Computed values

cubic ZrO₂(111)/HfGeO₄(112) was studied in r²SCAN+rVV10, where its W_sep equals 2.73 J/m², its shortest nearest-neighbour distance across the interface equals 1.81 Å and its interfacial dipole shift equals -0.393 eV. Within r²SCAN+rVV10, Hf₃Al₃C₅(0001)/PbO(100) (remark: this method failed a lab check: work of separation) is found to have a W_sep of 0.64 J/m². Within r²SCAN+rVV10, Pnma SrRuO3(100) on F-43m SiGe(110) (remark: this method failed a lab check: work of separation) is found to have a W_sep of 2.62 J/m². PdAs₂(100)/Cr₃C₂(001) was studied in r²SCAN+rVV10, where its W_sep equals 2.94 J/m², its shortest nearest-neighbour distance across the interface equals 2.34 Å and its contact potential Vc equals 0.09 eV. Within r²SCAN+rVV10, BP(110)/BaMgF₄(010) is found to have a W_sep of 0.31 J/m², a shortest nearest-neighbour distance across the interface of 1.48 Å and an interfacial dipole shift of 1.69 eV. Within r²SCAN+rVV10, WO₃(001)/Cu₂HgGeS₄(001) is found to have a W_sep of 0.46 J/m², a shortest nearest-neighbour distance across the interface of 2.01 Å and an interfacial dipole shift of 0.87 eV. Within r²SCAN+rVV10, Pt₂Te₃(0001)/BeTe(110) (remark: this method failed a lab check: work of separation) is found to have a W_sep of 0.205 J/m². δ-NbN(100)/Mo(100) was studied in r²SCAN+rVV10, where its W_sep equals 5.95 J/m², its shortest nearest-neighbour distance across the interface equals 2.11 Å and its contact potential Vc equals -0.616 eV.